{"formula": "tin bismuth antimonide (Sn6Bi3Sb)", "sg": "R3m", "xc": "r2SCAN+rVV10", "plasma frequency along a [eV]": 6.98, "plasma frequency along b [eV]": 6.98, "plasma frequency along c [eV]": 7.29, "highest plasma frequency of any direction [eV]": 7.29}